Mn2FeB2 (Cmmm) by r²SCAN → unit cell volume 90.60 Å³, number of atoms in the cell 10